Simulation summary

CCuLa2Ni (#123) / PET-OMat-S (machine-learned potential) / volume of the conventional unit cell 102.8 Å³ / number of formula units Z 1
HfZnGa (P63/mmc) / PBEsol / volume of the conventional unit cell 97.81 Å³ / number of atoms in the cell 6
Ca3Ni4Si8 (#139) / PBE / volume of the conventional unit cell 485.7 Å³ / number of atoms in the cell 30
BeS5Zn4 (#82) / r2SCAN / volume of the conventional unit cell (20 atoms) 368.2 Å³
Au3GeLa4 (#25) / PBEsol / volume of the conventional unit cell 212.9 Å³ / number of formula units Z 1 / volume per atom 26.62 Å³
NiAs-type TeTi / PBEsol / volume of the conventional unit cell (Z = 2) 81.55 Å³
Bi2BrO4Tl (#38) / r2SCANh / volume of the conventional unit cell (16 atoms) 292.6 Å³
KTaN2 (I-42d) / PET-MAD-S 1.6 (machine-learned potential) / volume of the conventional unit cell (16 atoms) 295.6 Å³
TlSe-type InTe2Tl / r2SCAN+rVV10 / volume of the conventional unit cell (16 atoms) 524.6 Å³
P3N3Br6Cl2 (Cm) / r2SCAN+D4 / volume of the conventional unit cell 779.0 Å³ / number of formula units Z 2
DyVO4 (I41/amd) / SCAN / volume of the conventional unit cell (Z = 4) 314.6 Å³
MoRuSi (#216) / PET-OMat-S (machine-learned potential) / volume of the conventional unit cell (Z = 4) 195.7 Å³
CaO6Ra2U (#12) / r2SCAN / volume of the conventional unit cell (Z = 2) 339.0 Å³
Au6Bi4FeHgSb12 (#148) / r2SCAN / volume of the conventional unit cell (hexagonal axes) 1889 Å³ / number of formula units Z 3
Lu2Mo3O12 (#113) / r2SCAN / volume of the conventional unit cell 551.1 Å³ / number of atoms in the cell 34 / volume per atom 16.21 Å³
In6O12W (#148) / PET-OMAD-S+D3(BJ) (machine-learned potential) / volume of the conventional unit cell (hexagonal axes) 693.0 Å³ / number of atoms in the cell 57
BN3Zn3 (#160) / r2SCAN / volume of the conventional unit cell (hexagonal axes, 21 atoms) 216.1 Å³ / volume per atom 10.29 Å³
O4TiZr (#5) / r2SCAN / volume of the conventional unit cell 155.3 Å³ / number of atoms in the cell 12
RhAsS (Pmn21) / revTPSS / volume of the conventional unit cell (6 atoms) 100.2 Å³ / volume per atom 16.70 Å³
Cd2Zr (#227) / PBEsol / volume of the conventional unit cell (Z = 8) 501.6 Å³
211 MAX phase AlCZr2 / r2SCAN+SOC / volume of the conventional unit cell (8 atoms) 139.2 Å³
Co4P4SSe3 (#146) / SCAN / volume of the conventional unit cell (hexagonal axes) 505.5 Å³ / number of formula units Z 3
CoSb2Te5 (C2/m) / r2SCAN+rVV10 / volume of the conventional unit cell (64 atoms) 1873 Å³
Co2PdNi (Cmmm) / PBEsol / volume of the conventional unit cell 92.85 Å³ / number of formula units Z 2 / volume per atom 11.61 Å³